Simulation summary

Calculations on Sr2PbSb2 in Cmc21 with PBEsol yield a unit-cell volume (Z = 4) of 685.0 Å³ and a volume per atom of 34.25 Å³.
Calculations on Mg2Pt in I4/mcm, tetragonal with r²SCAN yield a cell volume V of 225.6 Å³ and a number of atoms in the cell of 12.
Calculations on CsCrSe2 in R3m with PBEsol yield a cell volume V (hexagonal axes) of 301.9 Å³ and a number of formula units Z of 3.
Calculations on Ba3FeNb2O9 in P-3m1, trigonal with r²SCAN yield a volume of the conventional unit cell (Z = 1) of 205.3 Å³.
With LDA, we obtain for MoCo in R-3m, rhombohedral (remark: not the ground state) a unit cell volume (hexagonal axes) of 74.90 Å³, a number of atoms in the cell of 6 and a volume per atom of 12.48 Å³.
With PBE, we obtain for Ga2AlN3 in P3m1 a unit cell volume (12 atoms) of 136.6 Å³.
Calculations on ZrTiPd in P4/nmm with EAM (force field) (remark: doubtful: it relaxed to a cell whose proportions differ from the given one's by over 8%) yield a unit-cell volume of 114.0 Å³ and a number of atoms in the cell of 6.
Calculations on NaAlGeO4 in I-4 with r²SCAN yield a unit cell volume (14 atoms) of 195.2 Å³.
With PBEsol, we obtain for Pb3Zn2Se2Te3 in Immm, orthorhombic a cell volume V (Z = 2) of 549.5 Å³.
Calculations on ZnY2SiN4 in I-42m with vdW-DF yield a volume of the unit cell of 239.2 Å³ and a number of formula units Z of 2.
Calculations on chalcopyrite MgSnAs2 in I-42d with vdW-DF2 yield a unit-cell volume of 488.0 Å³, a number of atoms in the cell of 16 and a volume per atom of 30.50 Å³.
With PBEsol, we obtain for Ti2Ru3PtAl2 in I-4m2, tetragonal a unit cell volume of 221.0 Å³ and a number of atoms in the cell of 16.